At the r2SCAN+rVV10 level, ordered Al0.5Ga0.5GeSe [P2/m] shows a volume of the conventional unit cell (12 atoms) of 290.0 Å³.
According to GGA-PBE, Cu3CTe [Amm2] has a cell volume of 141.1 Å³, a number of formula units Z of 2 and a volume per atom of 14.11 Å³.
At the GGA-PBE level, RbScRu2O6 (rubidium scandium ruthenium oxide) [I-42m] shows a conventional cell volume of 239.1 Å³ and a number of formula units Z of 2.
At the rev-vdW-DF2 level, HfZr3O8 (hafnium zirconium oxide) [P-4m2] shows a unit-cell volume of 134.8 Å³ and a number of formula units Z of 1.
According to r²SCAN, Cs2C14Te3 [P1] has a unit-cell volume of 416.7 Å³ and a number of formula units Z of 1.
According to r²SCAN, NaTlTe2 (sodium thallium telluride) [I-4m2] has a cell volume of 257.7 Å³ and a number of atoms in the cell of 8.
At the LAK level, Ti3GeO8 [P2] shows a unit cell volume (Z = 1) of 122.7 Å³ and a volume per atom of 10.23 Å³.
At the GGA-PBE level, SnHfGe2 (tin hafnium germanide) [R3m] shows a unit cell volume (hexagonal axes) of 354.0 Å³, a number of formula units Z of 3 and a volume per atom of 29.50 Å³.
At the r2SCAN+rVV10 level, RbCuSb2Se4 [Cmcm] shows a conventional cell volume of 851.5 Å³ and a number of atoms in the cell of 32.
At the r²SCAN level, CuGa3O5 (copper gallium oxide) [P-3m1] shows a volume of the conventional unit cell (Z = 8) of 764.6 Å³.
According to SevenNet-l3i5 (machine-learned potential), LaPdAuAg intermetallic [R3m] has a cell volume (hexagonal axes, 12 atoms) of 271.1 Å³.
At the r2SCAN+U level, Sr6MgW4O18 (strontium magnesium tungsten oxide) [P1] shows a unit-cell volume (Z = 1) of 415.0 Å³ and a volume per atom of 14.31 Å³.
At the PET-OMAD-S (machine-learned potential) level, Sn5Si3 (tin silicide) [P-43m] shows a volume of the unit cell of 230.0 Å³ and a number of formula units Z of 1.
At the LDA level, Ru3OsSi4 (ruthenium osmium silicide) [Im-3m] shows a unit cell volume of 195.2 Å³ and a number of atoms in the cell of 16.
According to GGA-PBEsol, ordered Hf0.25Ti0.75O2 [Cm] has a unit-cell volume of 299.9 Å³ and a number of atoms in the cell of 24.
At the r2SCAN+U level, VW2O6 [P42/mnm] shows a cell volume V of 200.5 Å³, a number of atoms in the cell of 18 and a volume per atom of 11.14 Å³.